First-principles data

We ran r²SCAN on LiAg3O2 (space group Ibam, No. 72) (calculated at 300 K) and found that its frequency at 50% cumulative lattice thermal conductivity is 55 cm⁻¹ and its frequency at 90% cumulative lattice thermal conductivity is 151 cm⁻¹.
When kieserite-type ZnSeO4·H2O (calculated at 300 K) is calculated with r²SCAN, the frequency at 50% cumulative lattice thermal conductivity is 55 cm⁻¹.
We ran r²SCAN on SnW2O8 (space group P2/c) (at 300 K) and found that its frequency at 50% cumulative lattice thermal conductivity is 47 cm⁻¹ and its frequency at 90% cumulative lattice thermal conductivity is 136 cm⁻¹.
When ZrVO4F (space group C2/m, No. 12) (calculated at 300 K) is calculated with r²SCAN, the frequency at 50% cumulative lattice thermal conductivity is 82 cm⁻¹ and the frequency at 90% cumulative lattice thermal conductivity is 354 cm⁻¹.
We ran r²SCAN on Na2Cu2TeO6 (space group C2/m, No. 12) (calculated at 300 K) and found that its frequency at 50% cumulative lattice thermal conductivity is 68 cm⁻¹ and its frequency at 90% cumulative lattice thermal conductivity is 195 cm⁻¹.
When BeSiAsP (space group I212121, No. 24) (calculated at 600 K) is calculated with r²SCAN, the frequency at 50% cumulative lattice thermal conductivity is 80 cm⁻¹ and the frequency at 90% cumulative lattice thermal conductivity is 178 cm⁻¹.
We ran r²SCAN on BiAlRhO6 (space group P-31c, No. 163) (calculated at 300 K) and found that its frequency at 50% cumulative lattice thermal conductivity is 69 cm⁻¹ and its frequency at 90% cumulative lattice thermal conductivity is 162 cm⁻¹.
When SrB4O7 (space group Pmn21, No. 31) (calculated at 600 K) is calculated with r²SCAN, the frequency at 50% cumulative lattice thermal conductivity is 111 cm⁻¹ and the frequency at 90% cumulative lattice thermal conductivity is 591 cm⁻¹.
When Sn5Se7 (space group C2/m) (at 300 K) is calculated with r2SCAN+rVV10, the frequency at 50% cumulative lattice thermal conductivity is 36 cm⁻¹ and the frequency at 90% cumulative lattice thermal conductivity is 97 cm⁻¹.
When InIrO4 (space group P21/c, No. 14) (calculated at 600 K) is calculated with r²SCAN, the frequency at 50% cumulative lattice thermal conductivity is 75 cm⁻¹ and the frequency at 90% cumulative lattice thermal conductivity is 207 cm⁻¹.
When BaMg3(CO3)4 (space group R32, No. 155) (calculated at 600 K) is calculated with r²SCAN, the frequency at 50% cumulative lattice thermal conductivity is 79 cm⁻¹ and the frequency at 90% cumulative lattice thermal conductivity is 284 cm⁻¹.
When Ca2GaVO6 (space group P21/c, No. 14) (calculated at 300 K) is calculated with r²SCAN, the frequency at 50% cumulative lattice thermal conductivity is 90 cm⁻¹ and the frequency at 90% cumulative lattice thermal conductivity is 255 cm⁻¹.